DFT results

CsRbSn2Br6 (R32) / r²SCAN+D3(BJ)-ATM / cell volume (hexagonal axes) 1139 Å³ / number of atoms in the cell 30 / volume per atom 37.98 Å³
DyVO4 (I41/amd) / MACE-MPA-0 (machine-learned potential) / cell volume (24 atoms) 333.5 Å³ / volume per atom 13.90 Å³
Ti4WIr3 (I4/mmm) / r2SCAN / cell volume 239.7 Å³ / number of atoms in the cell 16 / volume per atom 14.98 Å³
Cr4Os2B (Fd-3m) / PBE / cell volume (Z = 16) 1361 Å³
CuNiO2 (C2/m) / r²SCAN+U / cell volume (16 atoms) 151.4 Å³
AgInSb2 (P-6m2) / r2SCAN / cell volume 211.8 Å³ / number of formula units Z 2
Ge3Si3N8 (Cc) / r2SCAN / cell volume 638.6 Å³ / number of atoms in the cell 56
TiAgGa (P4/nmm) / r2SCAN / cell volume (6 atoms) 98.36 Å³
Pb3Si (P-4m2) / PBEsol / cell volume 140.4 Å³ / number of formula units Z 1 / volume per atom 35.11 Å³
Ag4Pt3 (Imm2) / PBEsol / cell volume (14 atoms) 220.9 Å³ / volume per atom 15.78 Å³
ScTi4C2N3 (R-3m) / r2SCAN / cell volume (hexagonal axes, Z = 3) 301.8 Å³
Sc2HfS4 (Cmmm) / HSE06 / cell volume (Z = 2) 273.0 Å³
ZrAuCuIn (F-43m) / rev-vdW-DF2 / cell volume (Z = 4) 291.4 Å³ / volume per atom 18.21 Å³
LaGaAl3 (I4mm) / LDA / cell volume (Z = 2) 196.8 Å³ / volume per atom 19.68 Å³
Y4Mg5Zr (P4/mmm) / r2SCAN / cell volume (10 atoms) 265.6 Å³
Ba2ZnSF4 (Amm2) / r2SCAN / cell volume (16 atoms) 288.0 Å³
CsK2LiGe2Si2 (P212121) / r2SCAN / cell volume 992.0 Å³ / number of formula units Z 4
Ta2W3MoN6 (P3m1) / PBE / cell volume 148.2 Å³ / number of formula units Z 1
YbSc3 (Pm-3m) / r2SCAN / cell volume 108.7 Å³ / number of atoms in the cell 4
In4GaP4Sb (Imm2) / GFN1-xTB (tight binding) / cell volume 535.7 Å³ / number of formula units Z 2
Y2AuAg3 (P4mm) / r2SCAN / cell volume 126.8 Å³ / number of formula units Z 1 / volume per atom 21.14 Å³
Mg2HfTiAg8 (Immm) / PET-OMAD-S (machine-learned potential) / cell volume 411.7 Å³ / number of formula units Z 2
Zn8S7Te (P3m1) / PBEsol / cell volume 323.8 Å³ / number of atoms in the cell 16
Be2YNbSi2 (P-3m1) / PBE / cell volume 89.85 Å³ / number of atoms in the cell 6